Computed values

rev-vdW-DF2 run on SrCu (P63/mmc) (remark: doubtful) finished: average DOS within approximately ±0.4 eV of the Fermi level = 0.570 states/eV per atom
r²SCAN run on Co1 Fe9 Mn1 Pt1 (I4/mmm), I4/mmm order with 0% unlike pairs finished: average DOS within approximately ±0.4 eV of the Fermi level = 0.559 states/eV per atom, spin polarization around the Fermi energy = -52.28 %, maximum atom-resolved spin moment = 3.342 μ_B, total energy with respect to the P4mm-ordered phase = -9.683 meV atom⁻¹
HSE06 run on La3 Lu1 O1 (Pm-3m) finished: average DOS within approximately ±0.4 eV of the Fermi level = 0.722 states/eV per atom
PBEsol run on HfZrNb2O8 (Cm) finished: average DOS within approximately ±0.4 eV of the Fermi level = 0.141 states/eV per atom
HSE06 run on VTa2NbC4 (I-4m2) finished: average DOS within approximately ±0.4 eV of the Fermi level = 0.349 states/eV per atom
PBEsol run on Ca1 Co2 N1 Si2 (I4/mmm), P substitutional on N, 1 in 5 finished: average DOS within approximately ±0.4 eV of the Fermi level = 0.433 states/eV per atom
r2SCAN+SOC run on Cd1 Cu2 Se2 Sn1 Te2 (Fmm2) finished: average DOS within approximately ±0.4 eV of the Fermi level = 0.105 states/eV per atom
mBEEF run on TaIrCu4 (F-43m), Ag substituting for Cu, 1 in 16 finished: average DOS within approximately ±0.4 eV of the Fermi level = 0.340 states/eV per atom